Simulation summary

1. Ti2N2Te in P-3m1: TM unit-cell volume 70.61 Å³, number of atoms in the cell 5
2. RuTaAl2 in I4/mmm: PBE volume of the conventional unit cell 123.8 Å³, number of atoms in the cell 8
3. RbKSeBr3Cl3 in R3m: PBE+D3(BJ) unit-cell volume (hexagonal axes) 1609 Å³, number of formula units Z 6
4. Fr2UF7 in C2/c: r2SCAN+U unit cell volume (Z = 4) 768.8 Å³
5. corundum-type vanadium sesquioxide: PBE unit cell volume (hexagonal axes, 30 atoms) 293.1 Å³
6. η-AuSn4 in Ccce: r²SCAN volume of the unit cell 510.1 Å³, number of atoms in the cell 20
7. K2AgSbBr6 in Fm-3m: r2SCAN+rVV10 unit cell volume 1348 Å³, number of formula units Z 4, volume per atom 33.69 Å³
8. Ti4Nb7Mo in I4/mmm: PBEsol unit cell volume (24 atoms) 404.3 Å³
9. orthorhombic yttrium tungstate in Pbcn: r2SCAN+U unit cell volume 1436 Å³, number of atoms in the cell 68
10. Sc3AlO6 in R3: MACE-MPA-0 (machine-learned potential) cell volume (hexagonal axes) 331.8 Å³, number of atoms in the cell 30, volume per atom 11.06 Å³
11. Ba3Sr3Zn2CdSn3 in Imm2: HSE06 volume of the conventional unit cell (Z = 2) 840.1 Å³, volume per atom 35.00 Å³
12. ScGe3S6H3 in R3m: r²SCAN unit cell volume (hexagonal axes, Z = 3) 976.5 Å³
13. K2SnBrClI4 in I4mm: r²SCAN unit cell volume (Z = 2) 705.6 Å³
14. RbNb3O2N4 in C2/m: r2SCAN+rVV10 conventional cell volume 606.4 Å³, number of formula units Z 4
15. Ti8Cr in I4/mmm: HSE06 cell volume V 299.7 Å³, number of formula units Z 2, volume per atom 16.65 Å³
16. barium aluminate in C2: PET-OMat-S (machine-learned potential) unit cell volume (28 atoms) 431.3 Å³, volume per atom 15.40 Å³
17. MgZn3SnSiO8 in R3m: PBEsol unit cell volume (hexagonal axes) 444.3 Å³, number of formula units Z 3
18. EuCo6Sn6 in P6/mmm: PBE+U cell volume V (Z = 1) 219.6 Å³
19. Mg2Pd3Sn in P-3m1: LDA volume of the unit cell (6 atoms) 94.92 Å³, volume per atom 15.82 Å³
20. beta-tellurium trioxide: MACE-MPA-0+D3(BJ) (machine-learned potential) volume of the unit cell (hexagonal axes) 283.3 Å³, number of atoms in the cell 24, volume per atom 11.81 Å³
21. BeCu2GeS4 in I-4: PET-OMat-S+D3(BJ) (machine-learned potential) volume of the conventional unit cell (Z = 2) 268.7 Å³
22. La2TaNbO8 in P2: MACE-MPA-0+D3(BJ) (machine-learned potential) conventional cell volume 165.7 Å³, number of atoms in the cell 12
23. ZrW2N3 in Cmc21: PET-MAD-S 1.6 (machine-learned potential) cell volume 258.8 Å³, number of formula units Z 4
24. CuHg2AlTe4 in Pmn21: PBEsol cell volume V 489.0 Å³, number of atoms in the cell 16, volume per atom 30.56 Å³
25. TiVGe4 in F222: HISS volume of the unit cell (Z = 4) 351.2 Å³
26. La2NiGe2 in C2/m: r²SCAN unit cell volume (20 atoms) 468.2 Å³
27. FeCo3Pt in P21/m: EAM (force field) cell volume V (10 atoms) 117.2 Å³
28. Y3Sc2GaN6 in Cm: PET-MAD-S 1.6 (machine-learned potential) volume of the conventional unit cell 307.0 Å³, number of atoms in the cell 24
29. In2B4PSb5 in P3m1: r²SCAN unit cell volume 266.3 Å³, number of atoms in the cell 12
30. GeZnO2 in Pmma: rVV10 volume of the conventional unit cell 125.4 Å³, number of atoms in the cell 8, volume per atom 15.67 Å³
31. Ba2Bi2Se7 in Imma: MACE-MPA-0 (machine-learned potential) conventional cell volume (Z = 4) 1463 Å³
32. LaCmCl6 in P-6: PBEsol cell volume V (8 atoms) 198.6 Å³